Computed values

DFT-r2SCAN gives IrGa3La4O12 in P21/c, No. 14 a volume of the conventional unit cell of 484.0 Å³ and a number of atoms in the cell of 40.

DFT-PBEsol predicts that CaIrAu in Imma has a volume of the conventional unit cell (Z = 4) of 226.3 Å³.

DFT-PBEsol predicts that vacancy-ordered double perovskite TiRb2Cl6 in Fm-3m, No. 225 has a volume of the conventional unit cell (36 atoms) of 966.3 Å³.

r2SCAN+rVV10 predicts that VSe4 in C2/c, No. 15 has a volume of the conventional unit cell of 978.4 Å³, a number of atoms in the cell of 40 and a volume per atom of 24.46 Å³.

r2SCAN+rVV10 gives TaLaMg2O6 in R-3, No. 148 a volume of the conventional unit cell (hexagonal axes) of 382.6 Å³ and a number of atoms in the cell of 30.

DFT-PBEsol gives CdHf2Mo in P4/mmm a volume of the conventional unit cell of 76.89 Å³ and a number of atoms in the cell of 4.

r2SCAN+rVV10 predicts that Zn2BaO3 in Cmc21, No. 36 has a volume of the conventional unit cell (24 atoms) of 352.8 Å³.

DFT-r2SCAN gives PbZnAu2La in P4/nmm, No. 129 a volume of the conventional unit cell (Z = 2) of 237.5 Å³ and a volume per atom of 23.75 Å³.

DFT-r2SCAN gives RhGeO4 in Cmmm a volume of the conventional unit cell of 119.3 Å³, a number of atoms in the cell of 12 and a volume per atom of 9.940 Å³.

DFT (LDA) predicts that KBC in P-6m2 has a volume of the conventional unit cell of 32.78 Å³ and a number of formula units Z of 1.

DFT-PBEsol predicts that Mo5TaTi2 in P4/mmm, No. 123 has a volume of the conventional unit cell of 248.2 Å³, a number of formula units Z of 2 and a volume per atom of 15.52 Å³.

PET-OMAD-S (machine-learned potential) predicts that SnHfS4 in Pmma, No. 51 has a volume of the conventional unit cell (12 atoms) of 295.9 Å³ and a volume per atom of 24.66 Å³.

DFT-PBE predicts that PtPdSi in P4/nmm has a volume of the conventional unit cell (6 atoms) of 94.50 Å³.

AM05 gives HgCdPd2Y2Ge4 in C222, No. 21 a volume of the conventional unit cell (20 atoms) of 383.3 Å³ and a volume per atom of 19.17 Å³.

DFT-r2SCAN predicts that NiW2B3 in Cmcm, No. 63 has a volume of the conventional unit cell (24 atoms) of 231.4 Å³.

DFT (LDA) gives NbRuPtTi in P4mm a volume of the conventional unit cell of 60.15 Å³, a number of atoms in the cell of 4 and a volume per atom of 15.04 Å³.